Calculated properties

According to r2SCAN+rVV10, the 121Sb Mössbauer spectrum of BaLa4Sb5 [Immm] has a mean isomer shift δ with respect to InSb of 0.77 mm/s.